DFT results

Calculations on Al2 Ca1 Si2 (No. 164) with GGA-PBEsol yield a volume of the conventional unit cell of 103.0 Å³ and a number of atoms in the cell of 5. Calculations on LiAsTeS (Pmc21) with r2SCAN+D4 yield a unit cell volume of 191.2 Å³, a number of atoms in the cell of 8 and a volume per atom of 23.90 Å³. With GGA-PBE, we obtain for Cd2Hg6SSeTe6 (Pm) a cell volume V of 554.8 Å³, a number of formula units Z of 1 and a volume per atom of 34.67 Å³. With GGA-PBEsol, we obtain for Al1 In1 O6 W1 (No. 163) a volume of the unit cell (18 atoms) of 197.9 Å³. Calculations on Pd3 Rb2 Te4 (No. 70) with GGA-PBEsol yield a volume of the conventional unit cell (Z = 8) of 2186 Å³. Calculations on Ge2 N1 Zr6 (No. 162) with PET-MAD-S 1.6 (machine-learned potential) yield a unit cell volume of 185.8 Å³ and a number of formula units Z of 1. Calculations on Cs1 S3 Ta1 (No. 186) with r2SCAN+rVV10 yield a cell volume of 274.9 Å³ and a number of formula units Z of 2. With GGA-PBEsol, we obtain for Ca1 I4 Li2 (No. 111) a volume of the unit cell of 272.1 Å³ and a number of formula units Z of 1.